Calculated properties

Calculations on tetragonal Mn$_{3}$Fe$_{8}$AlS$_{16}$ (P$\bar{4}$m2) with r2SCAN yield a volume of the conventional unit cell (28 atoms) of 512.4 Å³.

With r2SCAN, we obtain for cubic Y$_{4}$Se$_{3}$ (Pm$\bar{3}$m) a cell volume V (Z = 1) of 184.4 Å³.

With PET-OMat-S (machine-learned potential), we obtain for Zn2Cd3S3Se2 (Cm) a unit cell volume of 500.4 Å³ and a number of formula units Z of 2.

Calculations on tetragonal Au$_{2}$Cu$_{2}$Sn (I4mm) with HISS yield a volume of the unit cell of 165.6 Å³ and a number of formula units Z of 2.

Calculations on CaMg2PAs (P3m1) with LDA yield a unit cell volume (Z = 1) of 106.5 Å³.

Calculations on cubic Sc$_{2}$CdSe$_{4}$ (Fd$\bar{3}$m) with r2SCAN yield a volume of the unit cell of 1434 Å³ and a number of atoms in the cell of 56.

Calculations on hexagonal YPdIn (P$\bar{6}$2m) with LDA yield a volume of the unit cell (Z = 3) of 183.7 Å³.

With r2SCAN, we obtain for orthorhombic MgW$_{2}$MoN$_{6}$ (Cmcm) a unit cell volume of 472.4 Å³ and a number of atoms in the cell of 40.

Calculations on hexagonal GdCd$_{3}$ (P6$_{3}$/mmc) with r2SCAN yield a unit cell volume (8 atoms) of 189.2 Å³.

With PBE+D3(BJ), we obtain for W3ZrS4Se4 (P-6m2) a cell volume (12 atoms) of 233.0 Å³.

With rev-vdW-DF2, we obtain for hexagonal MoNbS$_{4}$ (P$\bar{6}$m2) a conventional cell volume (6 atoms) of 111.1 Å³.

With PET-OMat-S (machine-learned potential), we obtain for Ti5VRh6 (Immm) a unit cell volume of 354.5 Å³ and a number of formula units Z of 2.

With PBEsol, we obtain for orthorhombic AlSiP$_{3}$ (Pnma) a unit cell volume (20 atoms) of 349.6 Å³.

With r2SCAN, we obtain for rhombohedral Ti$_{2}$AlN (R$\bar{3}$m) a unit cell volume (hexagonal axes, 12 atoms) of 158.1 Å³ and a volume per atom of 13.18 Å³.

Calculations on orthorhombic MgAuAl (Pnma) with r2SCAN yield a volume of the conventional unit cell (12 atoms) of 215.8 Å³.

Calculations on monoclinic Ba$_{2}$Y$_{3}$S$_{6}$ (C2/m) with r2SCAN+rVV10 yield a unit cell volume of 603.2 Å³ and a number of atoms in the cell of 22.

Calculations on ScNi4Au (F-43m) with MACE-MPA-0 (machine-learned potential) yield a unit cell volume of 319.7 Å³ and a number of formula units Z of 4.

With HSE03+SOC, we obtain for Ti4RhCu (Cmmm) a unit cell volume of 182.3 Å³ and a number of atoms in the cell of 12.

Calculations on cubic TlBi (Pm$\bar{3}$m) with r2SCAN+rVV10 yield a unit cell volume (2 atoms) of 60.00 Å³.

Calculations on orthorhombic NiPdIn$_{2}$ (Pmm2) with r2SCAN yield a cell volume V (12 atoms) of 195.9 Å³.

Calculations on monoclinic YCI (C2/m) with rev-vdW-DF2 yield a cell volume V of 292.6 Å³, a number of atoms in the cell of 12 and a volume per atom of 24.38 Å³.

Calculations on rhombohedral Mg$_{2}$Zn$_{2}$S$_{3}$Te (R3m) with PBEsol yield a volume of the conventional unit cell (hexagonal axes) of 553.2 Å³ and a number of formula units Z of 3.

Calculations on orthorhombic TaTeSe$_{4}$ (Cmc2$_{1}$) with optB86b-vdW yield a unit-cell volume (24 atoms) of 603.4 Å³.

Calculations on monoclinic KMnCl$_{3}$ (P2$_{1}$/m) with PBEsol (remark: not the ground state) yield a volume of the conventional unit cell of 303.5 Å³ and a number of formula units Z of 2.

With r2SCAN+U, we obtain for monoclinic CsV$_{2}$P$_{5}$O$_{16}$ (Pc) a cell volume of 681.6 Å³ and a number of atoms in the cell of 48.

Calculations on cubic NaIn$_{3}$ (Pm$\bar{3}$m) with r2SCAN yield a conventional cell volume (4 atoms) of 100.2 Å³ and a volume per atom of 25.05 Å³.

Calculations on Pb2CdWO6 (Pc) with r2SCAN yield a conventional cell volume (20 atoms) of 286.6 Å³.

Calculations on tetragonal Na$_{3}$MoO$_{4}$Br (P4/nmm) with r2SCAN+U yield a unit cell volume (Z = 2) of 308.2 Å³ and a volume per atom of 17.12 Å³.

Calculations on tetragonal Ta$_{2}$Pt (I4/mcm) with PBEsol yield a volume of the unit cell (Z = 4) of 207.8 Å³.

Calculations on Rb16Hg7NiF32 (Pmmm) with r2SCAN0 yield a conventional cell volume of 1106 Å³ and a number of formula units Z of 1.

Calculations on rhombohedral CaUO$_{4}$ (R$\bar{3}$m) with r2SCAN yield a volume of the unit cell (hexagonal axes) of 229.0 Å³, a number of formula units Z of 3 and a volume per atom of 12.72 Å³.

Calculations on tetragonal Pb$_{2}$TeSe (P4/mmm) with PET-MAD-S 1.6 (machine-learned potential) yield a volume of the unit cell of 130.0 Å³, a number of atoms in the cell of 4 and a volume per atom of 32.50 Å³.